First-principles data

formula & symmetry & method & result \\
\hline
AgMg(110) bonded to Al-ended AlB$_2$(10$\bar{1}$4) (aluminium diboride type) & - & r²SCAN+rVV10 & equilibrium interfacial distance d$_0$ 1.81 Å \\
C$_{18}$H$_{18}$O$_2$ & No. 2 & r²SCAN+rVV10 & C 2p orbital occupancy per atom 2.9; centroid of the occupied C 2p PDOS (E$_{VBM}$ = 0) -4.41 eV; H 1s orbital occupancy per atom 0.7; centroid of the occupied H 1s PDOS (E$_{VBM}$ = 0) -5.06 eV; O 2p orbital occupancy per atom 4.6; centroid of the occupied O 2p PDOS (E$_{VBM}$ = 0) -2.93 eV \\